Computed values

* AgInZrSe3 (space group P21/m): DFT (PBEsol) cell volume 288.5 Å³, number of atoms in the cell 12, volume per atom 24.04 Å³
* LaSnRuTiO6 (space group #216): DFT (PBE) unit cell volume 494.7 Å³, number of formula units Z 4, volume per atom 12.37 Å³
* K2PdMg2Cl8 (space group #12): DFT (r2SCAN) unit cell volume (Z = 2) 647.6 Å³, volume per atom 24.91 Å³
* Li12Mn4SO11 (space group Amm2): MACE-MPA-0 (machine-learned potential) (remark: not the ground state) volume of the conventional unit cell (Z = 2) 628.5 Å³
* ordered Ba2Sb0.5P0.5 (space group #63): hybrid DFT (HSE06) cell volume V 956.3 Å³, number of atoms in the cell 24, volume per atom 39.85 Å³
* YIn3O3 (space group P21/m): DFT (r2SCAN) volume of the conventional unit cell 273.6 Å³, number of atoms in the cell 14
* KPbPS4 (space group #62): r²SCAN+rVV10 unit cell volume (28 atoms) 715.1 Å³
* NbTaV2Si4 (space group Pmmm): WC volume of the conventional unit cell 113.8 Å³, number of formula units Z 1
* TiGeO4 (space group #65): r²SCAN+rVV10 unit-cell volume (Z = 2) 117.9 Å³
* CaPbTi2O6 (space group #99): PET-OMAD-S (machine-learned potential) cell volume 120.7 Å³, number of formula units Z 1, volume per atom 12.07 Å³
* GaAlB2Sb4 (space group Pmm2): DFT-LDA unit cell volume (8 atoms) 179.7 Å³, volume per atom 22.46 Å³
* VO2F (space group P1): DFT (r2SCAN) unit-cell volume 99.44 Å³, number of atoms in the cell 8